tetragonal TcTiO4 [I4_1md] | r²SCAN+U | magnetic moment 0.00 μB per formula unit
KNa(N3)2 [I422] | r²SCAN | magnetic moment 0.00 μB per formula unit
hexagonal Zn3Pt2Er [P6/mmm] | PBEsol (remark: another spin order may be lower) | magnetic moment 2.42 μB per formula unit
monoclinic TiCr2Te4 [C2/m] | r²SCAN | magnetic moment 8.00 μB per formula unit